DFT results

Sc4Ni2CuAg (R-3m) was studied in r2SCAN, where its unscreened plasma energy of free electrons equals 5.22 eV, its lowest plasmon equals 12.69 eV, its sunlight absorbed by an opaque piece equals 41 %, its daylight through a 10 nm film equals 41 %, its width of hyperbolic range equals 0.00 eV and its mean interband ε2 from 800 to 2500 nm equals 13.
Within MACE-MPA-0 (machine-learned potential), ordered Zn$_{0.5}$Hg$_{0.5}$C$_{2}$N$_{2}$Se$_{1.5}$S$_{0.5}$ (P1, #1) (remark: doubtful: it relaxed to a cell whose proportions differ from the given one's by over 8%; without LO-TO splitting) is found to have a top optical phonon of 2175 cm-1.
Within r2SCAN, NbAu$_{4}$ (R$\bar{3}$m, #166) is found to have a density of states within about 0.2 eV of the Fermi level of 0.463 states/eV per atom.
BaMnO4 (P212121) was studied in r²SCAN+U, where its effective density of valence states at 300 K equals 8.6e+20 per cm³, its distance to the next valence band of its spin equals 0.00 eV and its distance to the valence top of the other spin equals 1.38 eV.